Simulation summary

Q: What does DFT (r2SCAN) give for a neutral Mn vacancy in Dy6Mn23 (Fm-3m) (site 32f at 0.12 0.12 0.12, Mn-rich)?
A: The formation energy without structural relaxation is 2.04 eV and the change in total magnetic moment excluding 4f moments is -5.2 μB.

Task: estimate the DFT-PBEsol result for Mo3 Rh8 W1 (Cm, No. 8).
Answer: bulk modulus B 306 GPa

Q: What does DFT (r2SCAN) give for Au1 Bi1 C2 Y4 (P-6m2, No. 187) (remark: metallic, and in good metals electrons carry most of the heat)?
A: The ratio of bulk modulus to shear modulus is 1.92, the longitudinal wave speed c_L is 4.42 km s⁻¹, the shear sound velocity is 2.45 km s⁻¹, the average acoustic velocity is 2.73 km s⁻¹, the Θ_D is 291 K and the lower limit of lattice thermal conductivity is 0.67 W/mK.

Q: What does DFT (r2SCAN) give for Cu3 Ni1 (R-3m, No. 166)?
A: The electronic density of states at the Fermi level N(E_F) is 0.43 per eV per atom.

As measured, Ca3(PO4)2 (hexagonal, R3c) has a Young's modulus of 100 GPa (ceramic).
Q: What does DFT (r2SCAN) give for tricalcium phosphate (Ca3(PO4)2) (P-1, No. 2)?
A: The modulus of rigidity is 36 GPa and the E is 93 GPa.

Q: What does r²SCAN+rVV10 give for H4 Sc1 Ti1 (P4/mmm, No. 123)?
A: The plasma frequency ω_p along a is 1.32 eV, the plasma frequency for light polarized along b is 1.32 eV, the c-axis plasma energy ħω_p is 1.77 eV and the highest Drude plasma frequency along any direction is 1.77 eV.

Q: What does DFT (r2SCAN) give for LaZn4 on InAlAs2(001)?
A: The specific interface energy γ_i is -0.70 J m-2.

Q: What does DFT (r2SCAN) give for the (010) surface of Eu(BH4)2 (Pbcn) (ending in 2 H over Eu)?
A: The Eu magnetic moment (topmost sites, within atomic spheres) is 6.75 μB.